First-principles data

Task: estimate the r²SCAN + SOC result for holes in MgIn2SnAs4 in I-42m (remark: The undoped crystal's own electrons and holes change the coefficient by 10 μV/K or more up to 10¹⁸ per cm³ at 600 K and up to 10¹⁹ at 900 K, and the second set's often at heavier doping and lower temperature too. Those values hang on the gap, and on giving electrons and holes the same relaxation time. r2SCAN usually makes a gap too narrow. HSE06 gives these bands a gap of 0.85 eV).
Answer: 600 K Seebeck coefficient when doped to 1e+18 carriers per cubic centimeter 573 μV/K, 600 K Seebeck coefficient when doped to 1e+19 carriers per cubic centimeter 389 μV/K, 600 K Seebeck coefficient when doped to 1e+20 carriers per cubic centimeter 208 μV/K and 600 K Seebeck coefficient when doped to 1e+21 carriers per cubic centimeter 87 μV/K

Q: What does r²SCAN+rVV10 give for PaHBrCl in R3m?
A: The ΔE_f is -1.44 eV per atom.

Task: estimate the r²SCAN+rVV10 result for ordered AgInTe0.5Se1.5 in C2, No. 5.
Answer: specific heat c_v at 298 K 0.238 kJ/(kg K)

Q: What does r²SCAN + SOC give for electron transport in InBa2O3Cl in P4/nmm, No. 129?
A: The maximum S²σ/τ at 600 K for abs(S) ≥ 100 μV/K is 8.8 ×10¹⁰ W/(m K² s).